DFT results

K3ScOs2O9 [P-3m1] by r²SCAN -> absolute local spin moment on Os including SOC 0.00 μ_B
BaSrZn5 [Pnma] by r²SCAN -> Bader volume averaged over Ba sites 28.6 Å^3, Bader volume averaged over Sr sites 21.8 Å^3, Bader volume averaged over Zn sites 22.3 Å^3
BaSrCa₂P₂O [I4mm], +1% uniaxial strain along [001] by HSE06 -> lowest Γ-point phonon frequency excluding acoustic modes (imaginary reported as negative) 81.97 cm⁻¹
TlTeI₃ [P2₁/c], temperature: 300 by Boltzmann equation in r2SCAN+rVV10 -> average frequency-normalised phonon linewidth at 300 K (Boltzmann transport, r2SCAN) 10.87 %